Calculations on InBSb2 [P3m1] with LDA yield a volume of the unit cell of 100.2 Å³ and a number of formula units Z of 1.

With MACE-MPA-0 (machine-learned potential), we obtain for VSnPtTe$_{6}$ [Cm, monoclinic] a conventional cell volume (Z = 2) of 509.9 Å³ and a volume per atom of 28.33 Å³.

With PBEsol, we obtain for CrB-type CuZr a conventional cell volume of 135.5 Å³, a number of formula units Z of 4 and a volume per atom of 16.94 Å³.

Calculations on Cd$_{2}$HgBeS$_{4}$ [Pmm2, orthorhombic] with HSE06 yield a conventional cell volume of 178.0 Å³, a number of formula units Z of 1 and a volume per atom of 22.25 Å³.

Calculations on MoC [P6$_{3}$/mmc, hexagonal] with LDA yield a cell volume V (4 atoms) of 40.54 Å³.

Calculations on PbSi$_{2}$Ge$_{3}$ [P3m1, trigonal] with LAK yield a unit cell volume (12 atoms) of 308.0 Å³.

With PET-OMat-S (machine-learned potential), we obtain for IrPtGeSi [Pm, monoclinic] a volume of the conventional unit cell of 125.0 Å³ and a number of formula units Z of 2.

With MACE-MPA-0 (machine-learned potential), we obtain for LiAgSi2 [P-6m2] a cell volume (Z = 1) of 130.1 Å³.

With r²SCAN+rVV10, we obtain for KCuBr2 [Cmcm] a cell volume V of 438.6 Å³, a number of formula units Z of 4 and a volume per atom of 27.41 Å³.

With PBEsol, we obtain for Pd2Cu2InSnBi2 [P3m1] a cell volume of 161.7 Å³ and a number of formula units Z of 1.

Calculations on Sr$_{2}$Zn$_{2}$GeSn [P$\bar{6}$m2, hexagonal] with HSE06 yield a cell volume of 160.4 Å³ and a number of atoms in the cell of 6.

With r²SCAN, we obtain for Ni$_{3}$Zn$_{2}$Si [Cmmm, orthorhombic] a unit-cell volume of 272.4 Å³ and a number of atoms in the cell of 24.